Crystal; Symmetry; System; Theory; Remark; Result; experiment
Y₂Ni₈P; #38; -; r2SCAN; -; electronic density of states at the Fermi level N(EF) 0.68 per eV per atom; -
KBaGa; #63; -; r2SCAN; -; a* minus b* in the CIE L*a*b* colour space -12.4; -
KLi₂As; #59; valence-band holes; r2SCAN with spin–orbit coupling; -; "maximum PF/τ at 300 K 10 ×10¹⁰ W/(m K² s); maximum PF/τ at 600 K 19 ×10¹⁰ W/(m K² s); maximum PF/τ at 900 K 28 ×10¹⁰ W/(m K² s)"; -
rock salt magnesium oxide; -; O 1s core level, reference: IrO2, in space group 136; r2SCAN; -; "binding energy EB (E_VBM = 0) 528.31 eV; XPS chemical shift -1.69 eV; initial-state contribution to the binding energy shift -4.25 eV; relaxation contribution to the binding energy shift 2.56 eV"; -
BaCu2Si; Pmmn; -; r2SCAN; -; "optical reflectivity R at 450 nm 40 %; optical reflectivity R at 550 nm 52 %; optical reflectivity R at 633 nm 54 %; optical reflectivity R at 650 nm 54 %"; -
AlGaN₂(0001)/Er₃Si₅ interface; -; -; r2SCAN; -; specific interface energy γi 0.46 J/m2; -
ScRu₆P₄; #187; -; r2SCAN; -; electrical resistivity at 300 K 48 μΩ-cm; -
CsYCuBr₆; #1; -; r2SCAN+U+rVV10; -; calculated bandgap 0.9 eV; -
In7NAs6; R3m; neutral In vacancy (site 2 of 7), 42-atom cell; LDA; doubtful: the moment doesn't fit the electron count, so bands are partly filled on this k-mesh; "cell spin magnetic moment 1.923 μ_B; largest on-site spin moment 0.518 μ_B"; -
MnNbTe5; P21/m; -; r2SCAN+rVV10; -; Fermi-level DOS including spin-orbit effects 0.31 per eV per atom; -
AlB2-type molybdenum diboride; -; +3% biaxial strain in (112̄0), no Poisson relaxation; HSE06; -; calculated bandgap 0.0 eV; unstrained MoB2 (hexagonal, P6/mmm): band gap = 0 eV (metallic, no gap)
Al₂Te₅; #36; (001) in-plane biaxial strain of +1%; r2SCAN+D3(BJ); -; lowest optical phonon frequency at Γ (imaginary shown as negative) 17.42 1/cm; -